First-principles data

Mn3C (space group Pnma); DFT (r2SCAN); upper limit of the phonon spectrum 579 1/cm; average phonon frequency 270 1/cm; first-moment Debye temperature 518 K; widest phononic band gap 86 1/cm; zero-point energy 50.2 meV/atom; isochoric specific heat capacity (298 K) 0.482 J g⁻¹ K⁻¹
Ge3 La2 Mn1 (space group Fmmm); DFT (r2SCAN); 5d-projected electron count per La site in the occupied bands 2.2; centroid of the occupied La 5d PDOS (EF = 0) -2.23 eV; 4f-projected electron count per La site in the occupied bands 0.2; centroid of the occupied La 4f PDOS (EF = 0) -1.65 eV; 3d-projected electron count per Mn site in the occupied bands 5.6; centroid of the occupied Mn 3d PDOS (EF = 0) -3.11 eV
fluor-topaz (Al2SiO4F2); DFT (r2SCAN) (remark: without LO-TO splitting); ω_max(Γ) 1012 1/cm
Br5 Cl1 Cs2 Ta1 (space group I4mm); r2SCAN+rVV10; average Bader charge of Cs 0.86 e; average Bader charge of Ta 2.10 e; average Bader charge of Br -0.63 e; average Bader charge of Cl -0.64 e
Cr1 Hf1 N6 Zr4 (space group C2/m); DFT (r2SCAN); ΔHf -1.48 eV atom⁻¹
C1 Fe1 Mg1 Sc2 (space group P4/mmm); DFT (r2SCAN); mean ε2 over 800–2500 nm (interband only, no Drude term) 32
CaMg4Ag (space group Pmma), (100) surface, ending in CaMgAg over Mg and, on the other side, ending in Mg over Mg and Mg; DFT (r2SCAN); surface energy γ̄ (mean of top and bottom surfaces) 0.84 J/m^2; directionally averaged mean tensile surface stress f 0.4 N/m
Fe1 Ga2 S4 (space group I-42m); DFT (r2SCAN); elastic constant C11 75.1 GPa; elastic constant C12 48.7 GPa; elastic constant C13 32.1 GPa; elastic constant C33 74.1 GPa; elastic constant C44 36.9 GPa; elastic constant C66 54.1 GPa